First-principles data

Task: estimate the r2SCAN meta-GGA result for CaPtAl6 in P4/mmm.
Answer: interband ε_2 at 3 eV 17 and interband ε_2 at 5 eV 4.7

Q: What does r2SCAN meta-GGA give for naldrettite (Pd2Sb)?
A: The interband ε_2 at 3 eV is 10 and the interband ε_2 at 5 eV is 7.1.

Q: What does r2SCAN meta-GGA give for YTiFe4 in F-43m?
A: The interband ε_2 at 0.5 eV is 29, the interband ε_2 at 0.75 eV is 39, the interband ε_2 at 1 eV is 54, the interband ε_2 at 1.25 eV is 34, the interband ε_2 at 1.5 eV is 38 and the interband ε_2 at 2 eV is 26.

Task: estimate the r2SCAN meta-GGA result for CeAl2Ge2 in P-3m1.
Answer: interband ε_2 at 0.5 eV 31, interband ε_2 at 0.75 eV 25, interband ε_2 at 1 eV 16, interband ε_2 at 1.25 eV 12, interband ε_2 at 1.5 eV 11 and interband ε_2 at 2 eV 15

Q: What does r2SCAN meta-GGA give for RhPdAl2 in P4/mmm?
A: The interband ε_2 at 0.5 eV is 74, the interband ε_2 at 0.75 eV is 29, the interband ε_2 at 1 eV is 15, the interband ε_2 at 1.25 eV is 9.8, the interband ε_2 at 1.5 eV is 6.7 and the interband ε_2 at 2 eV is 7.1.

Task: estimate the r2SCAN meta-GGA result for LaPdSn in P-62m.
Answer: interband ε_2 at 0.5 eV 16, interband ε_2 at 0.75 eV 32, interband ε_2 at 1 eV 36, interband ε_2 at 1.25 eV 25, interband ε_2 at 1.5 eV 31 and interband ε_2 at 2 eV 21

Q: What does r2SCAN meta-GGA give for Pa3Ni4Si4 in Immm?
A: The interband ε_2 at 0.5 eV is 48, the interband ε_2 at 0.75 eV is 37, the interband ε_2 at 1 eV is 33, the interband ε_2 at 1.25 eV is 29, the interband ε_2 at 1.5 eV is 28 and the interband ε_2 at 2 eV is 24.

Task: estimate the r2SCAN meta-GGA result for CrMnNiGa in F-43m.
Answer: interband ε_2 at 0.5 eV 29, interband ε_2 at 0.75 eV 16, interband ε_2 at 1 eV 13, interband ε_2 at 1.25 eV 16, interband ε_2 at 1.5 eV 25 and interband ε_2 at 2 eV 16

Task: estimate the r2SCAN meta-GGA result for La2CuZn4Ge3 in P-4m2.
Answer: interband ε_2 at 3 eV 19 and interband ε_2 at 5 eV 8.4

Task: estimate the r2SCAN meta-GGA result for PdPt2Ga2 in C2/m.
Answer: interband ε_2 at 3 eV 11 and interband ε_2 at 5 eV 7.0

Q: What does r2SCAN meta-GGA give for ZrRu3Al2 in P4/mmm?
A: The interband ε_2 at 0.5 eV is 36, the interband ε_2 at 0.75 eV is 19, the interband ε_2 at 1 eV is 12, the interband ε_2 at 1.25 eV is 8.3, the interband ε_2 at 1.5 eV is 7.7 and the interband ε_2 at 2 eV is 12.

Task: estimate the r2SCAN meta-GGA result for NbW5Mo2 in I4/mmm.
Answer: interband ε_2 at 0.5 eV 33, interband ε_2 at 0.75 eV 24, interband ε_2 at 1 eV 23, interband ε_2 at 1.25 eV 29, interband ε_2 at 1.5 eV 32 and interband ε_2 at 2 eV 27

Q: What does r2SCAN meta-GGA give for Ba2AlTe3O12 in R-3m?
A: The interband ε_2 at 3 eV is 0.09 and the interband ε_2 at 5 eV is 2.1.

Q: What does r2SCAN meta-GGA give for PdPt6Zn2 in C2/m?
A: The interband ε_2 at 3 eV is 12 and the interband ε_2 at 5 eV is 5.6.

Task: estimate the r2SCAN meta-GGA result for Sr2Pt4CuSb3 in P-4m2.
Answer: interband ε_2 at 3 eV 9.3 and interband ε_2 at 5 eV 6.3

Q: What does r2SCAN meta-GGA give for Gd4C2Br3 in Pnma?
A: The interband ε_2 at 0.5 eV is 6.0, the interband ε_2 at 0.75 eV is 1.8, the interband ε_2 at 1 eV is 2.3, the interband ε_2 at 1.25 eV is 2.0, the interband ε_2 at 1.5 eV is 2.3 and the interband ε_2 at 2 eV is 4.0.

Task: estimate the r2SCAN meta-GGA result for Ta2NiSi in Amm2.
Answer: interband ε_2 at 0.5 eV 63, interband ε_2 at 0.75 eV 46, interband ε_2 at 1 eV 31, interband ε_2 at 1.25 eV 27, interband ε_2 at 1.5 eV 23 and interband ε_2 at 2 eV 19

Task: estimate the r2SCAN meta-GGA result for Pt4Zn3In in I4/mmm.
Answer: interband ε_2 at 3 eV 11 and interband ε_2 at 5 eV 6.8

Q: What does r2SCAN meta-GGA give for Ti6Bi2As in P-62m?
A: The interband ε_2 at 3 eV is 14 and the interband ε_2 at 5 eV is 11.

Q: What does r2SCAN meta-GGA give for FePd2Zn in P4/mmm?
A: The interband ε_2 at 3 eV is 14 and the interband ε_2 at 5 eV is 5.7.

Q: What does r2SCAN+rVV10 give for AuSiTe in C2/m?
A: The interband ε_2 at 0.5 eV is 16, the interband ε_2 at 0.75 eV is 7.7, the interband ε_2 at 1 eV is 1.4, the interband ε_2 at 1.25 eV is 2.0, the interband ε_2 at 1.5 eV is 3.6 and the interband ε_2 at 2 eV is 10.

Q: What does r2SCAN meta-GGA give for SrCaLa2Pt in P4/mmm?
A: The interband ε_2 at 3 eV is 6.5 and the interband ε_2 at 5 eV is 4.3.

Task: estimate the r2SCAN meta-GGA result for TaV3Ru4 in R-3m.
Answer: interband ε_2 at 3 eV 30 and interband ε_2 at 5 eV 14

Q: What does r2SCAN meta-GGA give for YAu4Al3 in P4/mmm?
A: The interband ε_2 at 3 eV is 9.6 and the interband ε_2 at 5 eV is 4.8.

Q: What does r2SCAN meta-GGA give for Ca3Pd2Al9 in Immm?
A: The interband ε_2 at 3 eV is 14 and the interband ε_2 at 5 eV is 5.5.

Task: estimate the r2SCAN meta-GGA result for ScPtZn2 in Fm-3m.
Answer: interband ε_2 at 0.5 eV 20, interband ε_2 at 0.75 eV 7.7, interband ε_2 at 1 eV 7.9, interband ε_2 at 1.25 eV 10, interband ε_2 at 1.5 eV 13 and interband ε_2 at 2 eV 23

Task: estimate the r2SCAN meta-GGA result for SrCa2Ga2Al2 in R-3m.
Answer: interband ε_2 at 0.5 eV 9.7, interband ε_2 at 0.75 eV 8.1, interband ε_2 at 1 eV 9.2, interband ε_2 at 1.25 eV 8.8, interband ε_2 at 1.5 eV 9.9 and interband ε_2 at 2 eV 39

Q: What does r2SCAN meta-GGA give for NbW2Mo in F-43m?
A: The interband ε_2 at 0.5 eV is 49, the interband ε_2 at 0.75 eV is 33, the interband ε_2 at 1 eV is 35, the interband ε_2 at 1.25 eV is 33, the interband ε_2 at 1.5 eV is 32 and the interband ε_2 at 2 eV is 20.

Q: What does r2SCAN meta-GGA give for Na2AuZn3 in R-3m?
A: The interband ε_2 at 3 eV is 4.5 and the interband ε_2 at 5 eV is 2.3.

Q: What does r2SCAN meta-GGA give for Nb3Ru5 in Cmmm?
A: The interband ε_2 at 3 eV is 34 and the interband ε_2 at 5 eV is 15.

Q: What does r2SCAN meta-GGA give for BaCoRuP2 in I-4m2?
A: The interband ε_2 at 3 eV is 9.3 and the interband ε_2 at 5 eV is 6.2.

Task: estimate the r2SCAN meta-GGA result for MnFeSi in P3m1.
Answer: interband ε_2 at 3 eV 21 and interband ε_2 at 5 eV 8.1